DFT results

* PdGeF6 in P-31c, at 300 K: r2SCAN median free path (heat carriers) 48 nm, median speed (heat carriers) 2.6 km/s, median lifetime (heat carriers) 18 ps
* MnGaRhO6 in P42nm: r2SCAN+U bulk modulus 230 GPa
* HfAl3C3 in P63/mmc: r2SCAN net moment 0.0 μB per atom
* YbNi4As2 in P42/mnm, (001) surface, 3.7 Å film: r2SCAN (remark: doubtful) density of states within about 0.2 eV of the Fermi level 2.315 states/eV per atom
* LaIn2Bi2 in Cmcm: r2SCAN+rVV10 energy of formation -0.5 eV per atom
* HgCdTe2 in P3m1: r2SCAN+rVV10 rms displacement along one axis at 0 K (Hg) 0.049 Å, rms displacement along one axis at 0 K (Cd) 0.050 Å, rms displacement along one axis at 0 K (Te) 0.043 Å
* ordered Cs0.5Rb1.5S in P-4m2: r2SCAN+rVV10 energy above hull 22 meV/atom, cohesive energy 2.80 eV/atom, density 3.16 g/cm³
* C8H20Cu3N2O14P4 in P-1: r2SCAN+rVV10 elastic constant (C44) 26.3 GPa, elastic constant (C55) 14.5 GPa, elastic constant (C66) 15.2 GPa, elastic constant (C14) 2.9 GPa, elastic constant (C15) -2.8 GPa, elastic constant (C16) -3.4 GPa